Ba2LaTaO6 in C2/m, (001) surface, ending in half a plane of La over O, from the bulk band edges / HSE06 hybrid DFT / E_vac − E_VBM 3.80 eV
Fe1 O6 Pt1 Sb1(101̄2) in P3̄1c, top layer 2 O, then 2 O and PtSb, from the bulk band edges / r2SCAN+U / E_vac − E_VBM 7.07 eV
Ca2Ga2O5 in Ima2, (110) surface, ending in half a plane of Ga over CaO, from the bulk band edges / HSE06 hybrid DFT / E_vac − E_VBM 6.26 eV
In1 O9 Ta3(102̄) in P2₁/m / r2SCAN+rVV10 / E_vac − E_VBM 7.34 eV
C₁₄H₂₈Cu₂O₂₀(011) in P1̄, top layer H (out of H₃O₂), then a half layer of O, 2 H (out of H₄O), H, H₂O (out of H₄O), a half layer of O, CuO, O, H, H₂O₂ (out of H₃O₂) and H, from the bulk band edges / r2SCAN+rVV10 / E_vac − E_VBM 5.90 eV
Cu1 P3 Si2(110) in Cmc2₁ / r2SCAN meta-GGA / E_vac − E_VBM 5.34 eV
As3 Ba5(101̄1) in P6₃/mcm, top layer Ba, then As, from the bulk band edges / r2SCAN+rVV10 / E_vac − E_VBM 2.65 eV
La2HfO5 in Pnma, (001) surface, ending in O over La, from the bulk band edges / HSE06 hybrid DFT / E_vac − E_VBM 6.06 eV
Ca2AsH in P4/nmm, (100) surface, 10.9 Å film / DFT (PBEsol) / E_vac − E_VBM 2.90 eV
silver thiophosphate (Ag₃PS₄) in Pmn2₁, (010) surface plane, top layer 2 S, then 2 Ag, from the bulk band edges / r2SCAN meta-GGA / E_vac − E_VBM 5.69 eV
CaTi2O4-type magnesium aluminate(001), top layer O, then Al, from the bulk band edges / r2SCAN meta-GGA / E_vac − E_VBM 7.47 eV
antimony pentoxide (Sb₂O₅) in C2/c, (110) surface plane, top layer O, then SbO, from the bulk band edges / HSE06 hybrid DFT / E_vac − E_VBM 8.15 eV
Li1 P2 S6 Sc1(0001) in P3̄1c / r2SCAN+rVV10 / E_vac − E_VBM 7.03 eV
wurtzite-stannite copper zinc germanium sulfide(120) in Pmn2₁, top layer CuS, then ZnS and CuS, from the bulk band edges / HSE06 hybrid DFT / E_vac − E_VBM 5.49 eV
perovskite thulium cobaltite(121), NSP calculation / r2SCAN+U (remark: 4f levels left out) / E_vac − E_VBM 6.21 eV
In2 Se4 Te1(110) in I4/m, top layer a half layer of Te, then Se, from the bulk band edges / HSE06 hybrid DFT / E_vac − E_VBM 5.96 eV
wollastonite (calcium metasilicate) in P1̄, (001) surface plane / r2SCAN meta-GGA / E_vac − E_VBM 6.09 eV
manganese carbodiimide (MnCN₂) in R3̄m, (011̄2) surface plane, top layer N, then MnC, from the bulk band edges / HSE06 hybrid DFT / E_vac − E_VBM 5.27 eV
schafarzikite-type MnSb₂O₄(100), top layer SbO₂, then Sb, from the bulk band edges / r2SCAN+U / E_vac − E_VBM 5.83 eV
Al1 Li1 O6 Si2(111̄) in C2/c, top layer Li, then O, from the bulk band edges / HSE06 hybrid DFT / E_vac − E_VBM 8.94 eV
Cs3Tl2Cl9 in R-3c, (11-20) surface, ending in 2 Cl over 2 Cs, from the bulk band edges / HSE06 hybrid DFT / E_vac − E_VBM 7.25 eV
LaCu2O4 in C2/c, (111) surface, ending in O over LaO, from the bulk band edges / r2SCAN meta-GGA / E_vac − E_VBM 4.76 eV
CsI2Br in Pnma, (001) surface, 14.5 Å film / HISS+SOC / E_vac − E_VBM 6.80 eV
LiGaSi₂O₆ clinopyroxene(001) in C2/c, t_film = 9.9 Å / HISS / E_vac − E_VBM 8.11 eV